With r2SCAN, we obtain for GaIn3B2P6 (space group P3m1, trigonal) a lowest zone-center optical phonon frequency (negative if imaginary) of 39.47 1/cm.

Calculations on cesium rubidium calcium chloride (CsRbCaCl4) (space group I4mm, tetragonal) with r2SCAN yield a lowest zone-center optical phonon frequency (negative if imaginary) of 25.62 1/cm, a one-third of the trace of the high-frequency dielectric tensor of 2.415, a directionally averaged long-wavelength refractive index of 1.554 and a birefringence Δn (ne − no) of 0.001.

With r2SCAN, we obtain for BeCd3SeTe3 (space group R3m, rhombohedral) a lowest zone-center optical phonon frequency (negative if imaginary) of 23.39 1/cm.

With LDA, we obtain for lanthanum oxide (La4O) (space group Pm-3m, cubic) ((110) plane strained biaxially by -2.4%) a lowest zone-center optical phonon frequency (negative if imaginary) of 78.79 1/cm.

Calculations on barium gold gallium germanide (BaAu2GaGe) (space group I-4m2, tetragonal) with PBEsol yield a lowest zone-center optical phonon frequency (negative if imaginary) of 57.08 1/cm.

Calculations on yttrium sulfide (Y2S3) (space group C2/c, monoclinic) with PBEsol yield a lowest zone-center optical phonon frequency (negative if imaginary) of 98.24 1/cm, a mean phonon thermal conductivity κph at a temperature of 300 K of 4.294 W/mK and a directionally averaged lattice thermal conductivity at 300 K without isotope scattering of 4.306 W/mK.

Calculations on B3N2P (space group Imm2, orthorhombic) with PBEsol yield a lowest zone-center optical phonon frequency (negative if imaginary) of 358.3 1/cm, a mean phonon thermal conductivity κph at a temperature of 300 K of 187.6 W/mK and a directionally averaged lattice thermal conductivity at 300 K without isotope scattering of 209.9 W/mK.

With rev-vdW-DF2, we obtain for GeSiC3 (space group R-3m, rhombohedral) a lowest zone-center optical phonon frequency (negative if imaginary) of 111.8 1/cm.

With PBEsol, we obtain for copper silver gallium bromide (CuAgGa2Br8) (space group C2, monoclinic) (under 4.5 GPa) a lowest zone-center optical phonon frequency (negative if imaginary) of 32.07 1/cm, a one-third of the trace of the high-frequency dielectric tensor of 4.802 and a directionally averaged long-wavelength refractive index of 2.191.

With HSE06, we obtain for intermetallic YRu2Ga3 (space group P6/mmm, hexagonal) a lowest zone-center optical phonon frequency (negative if imaginary) of 71.63 1/cm.

With r2SCAN, we obtain for intermetallic V2Au (space group C2/m, monoclinic) (uniaxially strained by -0.8% along [001]) a lowest zone-center optical phonon frequency (negative if imaginary) of 94.98 1/cm.

Calculations on MoGeO2 (space group R-3m, rhombohedral) (uniaxially strained by -3% along [11-20]) with PBEsol yield a lowest zone-center optical phonon frequency (negative if imaginary) of 74.74 1/cm.

With PBEsol, we obtain for hafnium zirconium silicide (HfZrSi2) (space group P4/mmm, tetragonal) (uniaxially strained by +3% along [100]) a lowest zone-center optical phonon frequency (negative if imaginary) of 89.57 1/cm.

Calculations on Ga3AlAs2Bi2 (space group Cmm2) with r2SCAN yield a lowest zone-center optical phonon frequency (negative if imaginary) of 46.96 1/cm, a mean phonon thermal conductivity κph at a temperature of 300 K of 14.00 W/mK and a directionally averaged lattice thermal conductivity at 300 K without isotope scattering of 14.11 W/mK.

With PBEsol, we obtain for cadmium lead sulfide (CdPb3S4) (space group R3m, rhombohedral) (under 0.5 GPa) a lowest zone-center optical phonon frequency (negative if imaginary) of -25.53 1/cm.

With HSE06+D3, we obtain for HRhS2 (space group Pmn21, orthorhombic) a lowest zone-center optical phonon frequency (negative if imaginary) of 97.78 1/cm.

Calculations on tantalum arsenide (Ta3As) (space group Pm-3n, cubic) with BEEF-vdW (remark: doubtful) yield a lowest zone-center optical phonon frequency (negative if imaginary) of 82.37 1/cm.

With PBEsol, we obtain for magnesium zinc oxide (MgZnO2) (space group P-3m1, trigonal) a lowest zone-center optical phonon frequency (negative if imaginary) of 82.24 1/cm, a mean phonon thermal conductivity κph at a temperature of 300 K of 6.238 W/mK, a κL (⊥ c, 300 K) of 7.491 W/mK, a lattice contribution to the c-axis thermal conductivity at 300 K of 3.733 W/mK and a directionally averaged lattice thermal conductivity at 300 K without isotope scattering of 6.359 W/mK.

Calculations on tin sulfide (SnS2) (space group P21/c, monoclinic) with LDA yield a lowest zone-center optical phonon frequency (negative if imaginary) of 39.53 1/cm.

Calculations on Al4P3As (space group Amm2, orthorhombic) ((010) plane strained biaxially by -1.5%) with r2SCAN yield a lowest zone-center optical phonon frequency (negative if imaginary) of 91.68 1/cm, a mean phonon thermal conductivity κph at a temperature of 300 K of 60.57 W/mK and a directionally averaged lattice thermal conductivity at 300 K without isotope scattering of 60.57 W/mK.

Calculations on tantalum vanadium sulfide (TaVS5) (space group P-1, triclinic) with r2SCAN yield a lowest zone-center optical phonon frequency (negative if imaginary) of 69.81 1/cm.

Calculations on RhSn2 (space group I4/mcm) with PET-OMAD-S (machine-learned potential) yield a lowest zone-center optical phonon frequency (negative if imaginary) of 61.37 1/cm.

Calculations on In2Ni4Ti4SbP (space group I-4, tetragonal) with HSE06 yield a lowest zone-center optical phonon frequency (negative if imaginary) of 102.2 1/cm.

Calculations on BaNi2Si (space group Pmmn) with HSE06 yield a lowest zone-center optical phonon frequency (negative if imaginary) of 50.06 1/cm.

With r2SCAN, we obtain for intermetallic MgTiRhAl (space group F-43m, cubic) a lowest zone-center optical phonon frequency (negative if imaginary) of 182.1 1/cm, a mean phonon thermal conductivity κph at a temperature of 300 K of 11.85 W/mK and a directionally averaged lattice thermal conductivity at 300 K without isotope scattering of 12.02 W/mK.

Calculations on tantalum tungsten germanide (TaWGe) (space group P4/nmm, tetragonal) with PBEsol yield a lowest zone-center optical phonon frequency (negative if imaginary) of 80.19 1/cm.

Calculations on intermetallic HfRhPtZn (space group I-4m2, tetragonal) with PBEsol yield a lowest zone-center optical phonon frequency (negative if imaginary) of 131.3 1/cm, a phonon resistivity ρph perpendicular to c at T = 300 K of 30.04 micro-ohm cm, a ρc (phonon-limited, 300 K) of 3.505 micro-ohm cm, an electron-phonon coupling strength λ of 0.195 and an electronic MFP λe (T = 300 K) of 15.61 nm.

With PET-OMAD-S (machine-learned potential), we obtain for L12 Pd3Sn (space group Pm-3m) (-1.5% biaxial strain in the (111) plane) a lowest zone-center optical phonon frequency (negative if imaginary) of 114.3 1/cm.

Calculations on Rb2Ga2SiGe (space group P-6m2) (+3% biaxial strain in the (0001) plane, other dimensions held) with PBEsol yield a lowest zone-center optical phonon frequency (negative if imaginary) of 41.03 1/cm.

Calculations on Sr2MoWO6 (space group P-1) with MACE-MPA-0 (machine-learned potential) yield a lowest zone-center optical phonon frequency (negative if imaginary) of 74.84 1/cm.

Calculations on N (space group C2221, orthorhombic) (under 2 GPa) with rVV10 (remark: doubtful: two programs disagree under rVV10) yield a lowest zone-center optical phonon frequency (negative if imaginary) of 55.34 1/cm.

Calculations on silver copper vanadium selenide (AgCu2VSe4) (space group P-42m, tetragonal) with BLYP yield a lowest zone-center optical phonon frequency (negative if imaginary) of 47.01 1/cm.